Sr3Cu2Zn2Bi4 in P-3m1 was studied in HSE06 hybrid DFT, where its theoretical band gap equals 0.0 eV.
Ba10CuRu4O20 in I4/m was studied in HSE06 hybrid DFT, where its theoretical band gap equals 0.1 eV.